Computed values

r²SCAN run on monoclinic Mn2NbP12 (space group C2/c, no. 15) finished: average Bader volume of Nb = 13.7 Å³, average Bader volume of Mn = 9.7 Å³, average Bader volume of P = 15.9 Å³
r²SCAN run on tetragonal Ni5PTi (space group P4/mmm, no. 123) finished: average Bader volume of Ti = 9.0 Å³, average Bader volume of Ni = 11.8 Å³, average Bader volume of P = 12.8 Å³
r²SCAN run on rhombohedral MgNi2Sn2Ti (space group R3m, no. 160) finished: average Bader volume of Mg = 6.1 Å³, average Bader volume of Ti = 11.4 Å³, average Bader volume of Ni = 19.0 Å³, average Bader volume of Sn = 26.1 Å³
r2SCAN+U run on Sr3LaMn2W2O12 (space group P1) finished: average Bader volume of Sr = 16.0 Å³, average Bader volume of La = 17.9 Å³, average Bader volume of Mn = 9.5 Å³, average Bader volume of W = 9.0 Å³, average Bader volume of O = 13.2 Å³
r²SCAN run on triclinic Al2Ga5Zn (space group P-1, no. 2) finished: average Bader volume of Zn = 15.8 Å³, average Bader volume of Ga = 18.1 Å³, average Bader volume of Al = 13.8 Å³
r²SCAN run on rhombohedral cesium dodecachloro-closo-dodecaborate (space group R-3, no. 148) finished: average Bader volume of Cs = 39.5 Å³, average Bader volume of B = 5.7 Å³, average Bader volume of Cl = 32.8 Å³
r²SCAN run on Ba2Au4Ge3Si (space group P-4m2) finished: average Bader volume of Ba = 24.9 Å³, average Bader volume of Au = 24.9 Å³, average Bader volume of Ge = 19.1 Å³, average Bader volume of Si = 17.7 Å³
r²SCAN run on ErMn6Sn6 (space group P6/mmm) finished: average Bader volume of Er = 17.0 Å³, average Bader volume of Mn = 14.3 Å³, average Bader volume of Sn = 24.4 Å³
r2SCAN+U+rVV10 run on orthorhombic I8LiNa4V (space group Cmmm, no. 65) finished: average Bader volume of Na = 9.8 Å³, average Bader volume of Li = 4.5 Å³, average Bader volume of V = 12.0 Å³, average Bader volume of I = 52.4 Å³
r²SCAN run on Ba4GeSb (space group Pnma) finished: average Bader volume of Ba = 34.6 Å³, average Bader volume of Ge = 51.4 Å³, average Bader volume of Sb = 58.0 Å³
r2SCAN+U run on orthorhombic B2MnO10Zn5 (space group Pmc2_1, no. 26) finished: average Bader volume of Zn = 8.6 Å³, average Bader volume of Mn = 7.4 Å³, average Bader volume of B = 1.6 Å³, average Bader volume of O = 12.1 Å³
r2SCAN+rVV10 run on monoclinic ClPSe3 (space group P2_1, no. 4) finished: average Bader volume of P = 13.9 Å³, average Bader volume of Se = 34.3 Å³, average Bader volume of Cl = 29.3 Å³
r²SCAN run on cubic Ba2O6SbSn (space group Fm-3m, no. 225) finished: average Bader volume of Ba = 22.3 Å³, average Bader volume of Sn = 10.6 Å³, average Bader volume of Sb = 10.6 Å³, average Bader volume of O = 13.5 Å³
r²SCAN run on orthorhombic Au2Ca3Zn3 (space group Cmcm, no. 63) finished: average Bader volume of Ca = 15.0 Å³, average Bader volume of Au = 31.7 Å³, average Bader volume of Zn = 23.8 Å³
r²SCAN run on orthorhombic Ag2Ca3Sn3 (space group Cmcm, no. 63) finished: average Bader volume of Ca = 15.5 Å³, average Bader volume of Ag = 27.5 Å³, average Bader volume of Sn = 35.9 Å³
r²SCAN run on HfZrTiNi2Pd2As4 (space group Pm) finished: average Bader volume of Hf = 13.8 Å³, average Bader volume of Zr = 13.5 Å³, average Bader volume of Ti = 10.6 Å³, average Bader volume of Ni = 12.7 Å³, average Bader volume of Pd = 18.2 Å³, average Bader volume of As = 20.8 Å³
r2SCAN+rVV10 run on orthorhombic O7STe2 (space group Pmn2_1, no. 31) finished: average Bader volume of Te = 15.7 Å³, average Bader volume of S = 3.5 Å³, average Bader volume of O = 15.2 Å³
r²SCAN run on rhombohedral barium fluorogermanate (space group R-3m, no. 166) finished: average Bader volume of Ba = 25.5 Å³, average Bader volume of Ge = 5.3 Å³, average Bader volume of F = 13.8 Å³
r²SCAN run on trigonal yttrium oxyselenide (space group P-3m1, no. 164) finished: average Bader volume of Y = 13.3 Å³, average Bader volume of O = 14.8 Å³, average Bader volume of Se = 30.3 Å³
r²SCAN run on monoclinic Cs2GeO12W3 (space group C2, no. 5) finished: average Bader volume of Cs = 34.5 Å³, average Bader volume of Ge = 5.9 Å³, average Bader volume of W = 8.8 Å³, average Bader volume of O = 13.6 Å³
r²SCAN run on Mo2CoB2 (space group Immm) finished: average Bader volume of Mo = 12.3 Å³, average Bader volume of Co = 10.1 Å³, average Bader volume of B = 8.0 Å³
r²SCAN run on orthorhombic Rh5Sc6 (space group Immm, no. 71) finished: average Bader volume of Sc = 11.1 Å³, average Bader volume of Rh = 25.9 Å³
r2SCAN+U+rVV10 run on monoclinic F3OW (space group C2/m, no. 12) finished: average Bader volume of W = 9.6 Å³, average Bader volume of O = 13.0 Å³, average Bader volume of F = 13.1 Å³
r²SCAN run on rhombohedral Ag4S8SnY3 (space group R-3m, no. 166) finished: average Bader volume of Ag = 18.8 Å³, average Bader volume of Y = 14.3 Å³, average Bader volume of Sn = 18.0 Å³, average Bader volume of S = 25.4 Å³
r2SCAN+rVV10 run on monoclinic Ag2Bi2K3Rb (space group Pm, no. 6) finished: average Bader volume of Rb = 31.1 Å³, average Bader volume of K = 25.0 Å³, average Bader volume of Ag = 35.4 Å³, average Bader volume of Bi = 54.4 Å³
r²SCAN run on Rb2MgSn (space group Cmcm) finished: average Bader volume of Rb = 35.3 Å³, average Bader volume of Mg = 21.0 Å³, average Bader volume of Sn = 81.7 Å³
r²SCAN run on orthorhombic Ca3Rh3Si2 (space group Pnma, no. 62) finished: average Bader volume of Ca = 13.9 Å³, average Bader volume of Rh = 27.6 Å³, average Bader volume of Si = 16.9 Å³
r2SCAN+U+rVV10 run on Mn(NH3)2F2 (space group C2/m) finished: average Bader volume of Mn = 10.4 Å³, average Bader volume of N = 15.4 Å³, average Bader volume of H = 3.0 Å³, average Bader volume of F = 15.1 Å³
r²SCAN run on monoclinic CrS3V (space group P2_1/m, no. 11) finished: average Bader volume of Cr = 9.6 Å³, average Bader volume of V = 9.6 Å³, average Bader volume of S = 22.7 Å³
r²SCAN run on rhombohedral Mg3Sc4Sn (space group R-3m, no. 166) finished: average Bader volume of Sc = 16.5 Å³, average Bader volume of Mg = 23.1 Å³, average Bader volume of Sn = 45.8 Å³
r²SCAN run on rhombohedral Mn3Ni3S8 (space group R-3m, no. 166) finished: average Bader volume of Ni = 11.6 Å³, average Bader volume of Mn = 9.3 Å³, average Bader volume of S = 20.3 Å³
r2SCAN+rVV10 run on La6As3SeS2 (space group C2/m) finished: average Bader volume of La = 23.0 Å³, average Bader volume of As = 34.3 Å³, average Bader volume of Se = 32.9 Å³, average Bader volume of S = 30.1 Å³